Simulation summary

- Ti-Mn-Al compound TiMnAl2 (space group Cmcm): r²SCAN+SOC orbital moments (spins along c, Ti) -0.010 μB
- Ni-Al-Sn compound Ni9Al2Sn (space group P4/mmm): DFT (r2SCAN) electrons per atom (filled shells, Sn 5p) 2.9, band centre from the Fermi level (filled shells, Sn 5p) -4.67 eV
- Hf3O3N2 (space group Cmcm), interstitial Hf: r²SCAN with HSE06 band edges (remark: further charges may be stable) emission width at 300 K (hole capture at charge +3) 0.57 eV
- molybdenum oxide (MoO3) (space group P63/m), point defect F_O, site 6h at 0.01 0.28 0.25, in equilibrium with the phases into which the crystal would decompose: r²SCAN with HSE06 band edges (remark: further charges may be stable) formation energy with Fermi level at valence band top (charge +1) -1.77 eV, formation energy with Fermi level at valence band top (charge 0) 0.70 eV
- NaInSi2O6 (space group C2/c): DFT (r2SCAN) nearest neighbours (Si–O) 1.59 Å, nearest neighbours (In–O) 2.08 Å, nearest neighbours (Na–O) 2.36 Å
- Li-Au-Al compound LiAuAl (space group P63/mmc): DFT (r2SCAN) computed band gap with spin-orbit coupling 0.00 eV
- Ba2LiAuAs2 (space group P-6m2), +2% biaxial strain in the (10-10) plane, other dimensions held: hybrid DFT (HSE06) energy relative to the unstrained cell 6.907 meV/atom, mean in-plane stress, positive in tension 1.944 GPa
- IrGe (space group Pnma): MVS density of states within about 0.4 eV of the Fermi level 0.456 states/eV per atom
- L12 Pt3Sn, -0.5% biaxial strain in the (111) plane: vdW-DF-C09 density of states within about 0.2 eV of the Fermi level 0.311 states/eV per atom, mean Fermi velocity 3.056 10⁵ m/s, energy relative to the unstrained cell 0.836 meV/atom, mean in-plane stress, positive in tension -1.674 GPa
- WNb3SSe7 (space group P3m1): HSE06+D3(BJ) computed band gap 0.00 eV
- Cs2SnSeS2 (space group C2/m): r²SCAN+rVV10 computed least direct gap 2.59 eV, computed band gap with spin-orbit coupling 2.48 eV
- Ag2SiTe3 (space group Cc): r²SCAN+SOC (remark: The undoped crystal's own electrons and holes change the coefficient by 10 μV/K or more up to 10¹⁸ per cm³ at 600 K and up to 10¹⁹ at 900 K, and the second set's often at heavier doping and lower temperature too. Those values hang on the gap, and on giving electrons and holes the same relaxation time. r2SCAN usually makes a gap too narrow. HSE06 gives these bands a gap of 0.94 eV) undoped conductivity over relaxation time (best conducting, 300 K) 1.9e-05 ×10¹⁸ per Ω m s, undoped conductivity over relaxation time (best conducting, 600 K) 0.015 ×10¹⁸ per Ω m s, undoped conductivity over relaxation time (best conducting, 900 K) 0.20 ×10¹⁸ per Ω m s, undoped conductivity over relaxation time (second, 300 K) 8.9e-06 ×10¹⁸ per Ω m s, undoped conductivity over relaxation time (second, 600 K) 0.0075 ×10¹⁸ per Ω m s, undoped conductivity over relaxation time (second, 900 K) 0.094 ×10¹⁸ per Ω m s
- film of Fe (110) [Im-3m] on CsBr (110) [Pm-3m]: r²SCAN+rVV10 shortest distance across 2.94 Å, interface dipole 2.65 eV
- C12H36AgBiI12N4 (space group P-1): r²SCAN+rVV10 elastic constant (C24) 0.0 GPa, elastic constant (C25) 0.9 GPa, elastic constant (C26) 0.3 GPa, elastic constant (C34) -1.5 GPa, elastic constant (C35) 0.2 GPa, elastic constant (C36) -0.5 GPa
- Ba-Ag compound Ba3Ag (space group P4/mmm): DFT (r2SCAN) electrons per atom (filled shells, Ba 5p) 6.0, band centre from the Fermi level (filled shells, Ba 5p) -14.62 eV, electrons per atom (filled shells, Ag 4d) 9.9, band centre from the Fermi level (filled shells, Ag 4d) -4.79 eV
- FeIn(AsO4)2 (space group I-4m2), (100) surface, ending in 2 O over FeInAs2O4, from the bulk band edges: r²SCAN+U surface ionization energy 8.44 eV
- Ba-Pt-Cu-Sn compound Ba2Pt4CuSn3 (space group P-4m2): DFT (r2SCAN) mean Bader basin volume (Ba) 25.1 Å³, mean Bader basin volume (Pt) 26.4 Å³, mean Bader basin volume (Cu) 15.7 Å³, mean Bader basin volume (Sn) 20.6 Å³
- scheelite-type CaSeO4, point defect N_O: r²SCAN with HSE06 band edges (remark: further charges may be stable) zero phonon line (electron capture at charge 0) 2.89 eV, relaxation energy (electron capture at charge 0) 2.53 eV
- barium bismuth oxide (BaBi2O4) (space group C2/m): r²SCAN+rVV10 elastic constant (C46) 2.4 GPa
- SrBiO(AsO4) (space group P-1), at 300 K: DFT (r2SCAN) frequency below which heat is carried in 100 nm grains (50%) 46 cm-1, frequency below which heat is carried in 100 nm grains (90%) 235 cm-1
- MgMnO2 (space group P21/m): DFT (PBEsol) computed band gap 1.16 eV
- benitoite-type BaSi4O9: DFT (r2SCAN) specific heat at 300 K 0.554 J/(g K)
- Ta4SnB3 (space group P63/mmc): DFT (r2SCAN) absorption of a small sphere in water (400 to 700 nm) 11 μm²/μm³, absorption of a small sphere in water (700 to 1350 nm) 5.1 μm²/μm³
- CaAgAl6 (space group P4/mmm): DFT (r2SCAN) mean Bader basin volume (Ca) 14.9 Å³, mean Bader basin volume (Ag) 32.3 Å³, mean Bader basin volume (Al) 18.1 Å³